DFT results

Formula, Space group, Method, Remark, max. atomic moment [μB], Magnetic polarization J [T], Energy change from FM to the most stable non-FM ordering [meV per magnetic atom]
Cs2Cr2OF5, Fmm2, r2SCAN+U, -, 2.88, 0.00, -81
Na2PuF6, Immm, DFT-r2SCAN, the magnetic order is undecided, 3.53, 0.38, 0.0